DFT results

r2SCAN meta-GGA predicts that NaAgAs in P63/mmc has a unit-cell volume (6 atoms) of 116.4 Å³.
HSE06+D3 gives Nd3AlS6 in Cmc21 a unit cell volume of 950.8 Å³, a number of atoms in the cell of 40 and a volume per atom of 23.77 Å³.
PET-OMat-S (machine-learned potential) gives HfRuPtSi2 in I-4m2 a cell volume of 156.5 Å³ and a number of formula units Z of 2.
r2SCAN meta-GGA gives Ta2NbRuPt2 in Pmma a conventional cell volume of 193.9 Å³ and a number of atoms in the cell of 12.
r2SCAN meta-GGA predicts that Ca2BeN2 in I4/mmm has a cell volume V (Z = 2) of 144.5 Å³.
r2SCAN+D3(BJ) predicts that Ga5 N4 in R-3m has a conventional cell volume (hexagonal axes, Z = 3) of 276.6 Å³.
HSE06 hybrid DFT gives Al1 Ga1 Ge1 N4 Zn1 in Pc a unit-cell volume (Z = 2) of 177.8 Å³.
DFT (PBEsol) predicts that Al5 Nb1 Ru6 in Immm has a cell volume V (24 atoms) of 325.9 Å³.
PET-OMat-S (machine-learned potential) gives Al1 Co2 Cu4 in C2/m a cell volume (Z = 2) of 164.6 Å³.
MACE-MPA-0 (machine-learned potential) predicts that MgZr3N4 in I4/mmm has a conventional cell volume (Z = 2) of 188.9 Å³.
r2SCAN meta-GGA predicts that Pa3 Pd2 Si4 in C2/m has a unit cell volume (18 atoms) of 345.8 Å³.
r2SCAN meta-GGA predicts that Co1 Y1 in Pm-3m has a volume of the unit cell (Z = 1) of 38.98 Å³ and a volume per atom of 19.49 Å³.
AM05 gives wurtzite ZnS in P63mc a unit cell volume of 77.04 Å³ and a number of atoms in the cell of 4.
PET-MAD-S 1.6 (machine-learned potential) predicts that Pb2CaTa3O9 in P4/mmm has a volume of the conventional unit cell (15 atoms) of 197.3 Å³ and a volume per atom of 13.15 Å³.
DFT (PBEsol) predicts that Be2 S2 Se3 Zn3 in R3m has a cell volume (hexagonal axes, 30 atoms) of 568.8 Å³ and a volume per atom of 18.96 Å³.
HSE06 hybrid DFT gives Ba4 Cl4 Si1 in C2/m a unit-cell volume (18 atoms) of 732.5 Å³ and a volume per atom of 40.70 Å³.
r2SCAN meta-GGA gives As1 Hf1 Ti1 in P4/nmm a unit cell volume of 103.3 Å³ and a number of formula units Z of 2.
r2SCAN+U gives Cs3 Ni1 O6 in P-1 a unit cell volume of 490.2 Å³, a number of atoms in the cell of 20 and a volume per atom of 24.51 Å³.
DFT (PBEsol) gives H1 Li2 P1 S4 in P1 a unit-cell volume of 144.5 Å³ and a number of formula units Z of 1.
r2SCAN meta-GGA gives Ag1 Ga4 Y5 in P4/mmm a unit-cell volume (10 atoms) of 229.3 Å³ and a volume per atom of 22.93 Å³.
SevenNet-l3i5 (machine-learned potential) gives Ge2 Ni3 Pt1 Si2 in Pm a volume of the conventional unit cell of 109.9 Å³ and a number of atoms in the cell of 8.
r2SCAN meta-GGA gives Ge1 O1 Y1 in P4/nmm a unit cell volume of 110.0 Å³ and a number of formula units Z of 2.
r2SCAN meta-GGA gives Co3 Ge2 Pd1 Si2 in Pm a cell volume V (8 atoms) of 103.8 Å³.
r2SCAN+SOC predicts that Ba1 Ga2 Pb1 Zn1 in Imm2 has a unit-cell volume of 250.3 Å³ and a number of atoms in the cell of 10.
r2SCAN+U gives O9 P2 Sr2 V1 in Cc a unit cell volume of 674.8 Å³ and a number of atoms in the cell of 56.
r2SCAN+rVV10 gives Al2 I8 Pt1 in C2/m a volume of the conventional unit cell (22 atoms) of 871.4 Å³.
r2SCAN+rVV10 gives K3NaMg2Si2O8 in P-4 a cell volume (16 atoms) of 220.6 Å³.
r2SCAN meta-GGA predicts that Al6 Rh1 Ru5 in Cmmm has a cell volume of 317.9 Å³ and a number of formula units Z of 2.
rVV10 predicts that ordered Zr0.5Ti0.5SnSSe3 in Cm has a volume of the unit cell of 601.6 Å³, a number of atoms in the cell of 24 and a volume per atom of 25.07 Å³.
r2SCAN meta-GGA gives Sb1 Sn2 Te2 Tl1 in P-3m1 a unit-cell volume of 191.3 Å³ and a number of formula units Z of 1.
DFT (PBEsol) predicts that Sc2C in P-3m1 has a cell volume (3 atoms) of 52.53 Å³.
DFT (PBE) gives B1 Ir1 Pt2 Tm1 in P4mm a unit cell volume (5 atoms) of 78.10 Å³ and a volume per atom of 15.62 Å³.